r2SCAN meta-GGA predicts that Pd6InGe (space group P4/mmm, no. 123) has an avg. Bader vol. (Pd) of 15.8 Å^3, an avg. Bader vol. (In) of 14.6 Å^3 and an avg. Bader vol. (Ge) of 13.5 Å^3. r2SCAN meta-GGA gives Rb2Pt(H2O2)(CN)4 (space group C2/c, no. 15) an avg. Bader vol. (Rb) of 28.5 Å^3, an avg. Bader vol. (Pt) of 19.1 Å^3, an avg. Bader vol. (C) of 11.0 Å^3, an avg. Bader vol. (O) of 16.1 Å^3, an avg. Bader vol. (N) of 23.1 Å^3 and an avg. Bader vol. (H) of 1.8 Å^3. r2SCAN+U gives Ca2BiCrO6 (space group Cmc21, no. 36) an avg. Bader vol. (Ca) of 12.1 Å^3, an avg. Bader vol. (Bi) of 19.9 Å^3, an avg. Bader vol. (Cr) of 7.9 Å^3 and an avg. Bader vol. (O) of 15.6 Å^3. r2SCAN meta-GGA predicts that KGaCr2O8 (space group C2/m, no. 12) has an avg. Bader vol. (K) of 19.9 Å^3, an avg. Bader vol. (Ga) of 6.8 Å^3, an avg. Bader vol. (Cr) of 7.2 Å^3 and an avg. Bader vol. (O) of 16.3 Å^3. r2SCAN meta-GGA predicts that Ca5Mg4Ag (space group P4/mmm, no. 123) has an avg. Bader vol. (Ca) of 17.7 Å^3, an avg. Bader vol. (Mg) of 42.6 Å^3 and an avg. Bader vol. (Ag) of 40.3 Å^3. r2SCAN meta-GGA gives Mg2Pt9Au (space group P4/mmm, no. 123) an avg. Bader vol. (Mg) of 4.9 Å^3, an avg. Bader vol. (Pt) of 17.7 Å^3 and an avg. Bader vol. (Au) of 15.6 Å^3. r2SCAN meta-GGA gives Ag3RhF6 (space group C2/m, no. 12) an avg. Bader vol. (Ag) of 18.0 Å^3, an avg. Bader vol. (Rh) of 11.7 Å^3 and an avg. Bader vol. (F) of 12.0 Å^3. r2SCAN meta-GGA gives ZnTaNbO6 (space group P-31c, no. 163) an avg. Bader vol. (Zn) of 9.5 Å^3, an avg. Bader vol. (Ta) of 9.0 Å^3, an avg. Bader vol. (Nb) of 8.9 Å^3 and an avg. Bader vol. (O) of 12.8 Å^3.